DFT results

At the SevenNet-l3i5+D3(BJ) (machine-learned potential) level, Cs$_3$TiF$_6$ [I4/mmm] shows a unit-cell volume of 462.7 Å³ and a number of formula units Z of 2. At the DFT (PBE) level, Mg$_3$ZnCd$_2$S$_3$Se$_3$ [Cm] shows a unit-cell volume (Z = 2) of 605.5 Å³. At the r2SCAN meta-GGA level, TaCoGe [Pnma] shows a unit-cell volume (Z = 4) of 165.2 Å³. At the r2SCAN meta-GGA level, ordered CaS$_{0.5}$Se$_{0.5}$ [P4/mmm] shows a unit-cell volume of 98.97 Å³ and a number of atoms in the cell of 4. At the DFT-LDA level, chalcopyrite cadmium germanium arsenide shows a unit-cell volume (Z = 4) of 389.3 Å³. According to PET-MAD-S 1.6 (machine-learned potential), Ga$_5$AlSb$_5$As [P3m1] has a unit-cell volume of 334.4 Å³ and a number of formula units Z of 1. According to r2SCAN meta-GGA, MnFePt$_6$Ni [Fmm2] has a unit-cell volume (Z = 4) of 517.3 Å³. At the rev-vdW-DF2 level, h-boron nitride shows a unit-cell volume of 35.97 Å³ and a number of atoms in the cell of 4. At the r2SCAN meta-GGA level, Ti4CuNi7Al4 [P-43m] shows a unit-cell volume of 201.7 Å³ and a number of atoms in the cell of 16. According to r2SCAN meta-GGA, LiMgB$_3$C$_3$ [R-3c] has a unit-cell volume (hexagonal axes, 96 atoms) of 844.8 Å³. At the DFT (PBEsol) level, MoC$_2$ [P6$_2$22] shows a unit-cell volume (Z = 3) of 76.89 Å³. According to r2SCAN+rVV10, Mg$_5$P$_2$Te$_2$ [P2$_1$/m] has a unit-cell volume (Z = 2) of 449.3 Å³ and a volume per atom of 24.96 Å³. According to DFT (PBEsol), chalcopyrite AgGaSe2 [I-42d] has a unit-cell volume of 391.3 Å³ and a number of atoms in the cell of 16. According to r2SCAN meta-GGA, Al$_2$GaB$_6$ [R-3m] has a unit-cell volume (hexagonal axes) of 237.0 Å³, a number of formula units Z of 3 and a volume per atom of 8.779 Å³. According to r2SCAN+rVV10, ordered CaTe$_{0.75}$S$_{0.25}$ [P4/mmm] has a unit-cell volume (8 atoms) of 238.6 Å³. At the HSE06+D3 level, BaHoAgS3 [C2/m] shows a unit-cell volume of 560.2 Å³ and a number of formula units Z of 4. According to HSE06 hybrid DFT, PbB$_2$Se$_4$ [I422] has a unit-cell volume of 312.3 Å³ and a number of atoms in the cell of 14. At the rev-vdW-DF2 level, rutile-type cobalt(II) fluoride shows a unit-cell volume of 70.14 Å³ and a number of atoms in the cell of 6. At the r2SCAN+rVV10 level, MgCdTe2 [R3m] shows a unit-cell volume (hexagonal axes) of 407.8 Å³ and a number of formula units Z of 3. At the BLYP level, Mo2N [I41/amd] shows a unit-cell volume (Z = 4) of 151.2 Å³ and a volume per atom of 12.60 Å³. At the DFT (PBEsol) level, Cs2AuPI6 [P4/mmm] shows a unit-cell volume (10 atoms) of 367.0 Å³. According to r2SCAN meta-GGA, Ti7MnC8 [Fm-3m] has a unit-cell volume (Z = 4) of 637.4 Å³. According to SevenNet-0 (machine-learned potential), Sc3Au2Zn2In2 [Cm] has a unit-cell volume (Z = 2) of 357.4 Å³ and a volume per atom of 19.86 Å³. According to r2SCAN+rVV10, CsSn$_2$Br$_5$ [I4/mcm] has a unit-cell volume (Z = 4) of 1081 Å³.